Simulation summary

compound  symmetry  functional  result  experiment
calcite-type scandium orthoborate  -  DFT (r2SCAN)  orientationally averaged coefficient of linear thermal expansion α_L at room temperature from fully quasiharmonic r²SCAN calculations 5.1 10⁻⁶/K; r²SCAN fraction of the positive part of CTE(300 K) compensated by modes with γ_i < 0 4 %; lowest linear thermal expansion coefficient in any direction at room temperature (r2SCAN) 2.0 10⁻⁶/K; maximum directional CTE α_max (r2SCAN, 300 K) 10.9 10⁻⁶/K; difference between the largest and smallest axial coefficients of thermal expansion at room temperature from r2SCAN 8.9 10⁻⁶/K; lowest axial thermal expansivity at room temperature from DFT with the r2SCAN functional 2.0 10⁻⁶/K  linear thermal expansion coefficient = 9.72 10⁻⁶/K (calcite type, along c, 298 K)
zinc-blende CdTe  F-43m  r2SCAN+rVV10  orientationally averaged coefficient of linear thermal expansion α_L at room temperature from fully quasiharmonic r²SCAN calculations 4.6 10⁻⁶/K; r²SCAN fraction of the positive part of CTE(300 K) compensated by modes with γ_i < 0 56 %  linear thermal expansion coefficient = 5 10⁻⁶/K (300 K)